compound, space group, case, functional, calculated band gap [eV]
hexagonal Co2SbAs, #187, -, HSE, 0.00
MgHg5S2Te4, P3m1, -, N12-SX, 0.00
BSi2As, I-42d, -, HLE17, 0.85
RaIrF6, R-3m, -, HSE, 2.14
cubic TiNb2Mo, #225, "(1 1 0) slab, d_slab = 4.5 Å", r²SCAN, 0.00
hexagonal NbIr3, #194, -, mBEEF, 0.00
monoclinic TlPa(BO3)2, #15, -, HSE, 4.74
tetragonal Sc2RuIr, #123, -, HSEsol, 0.00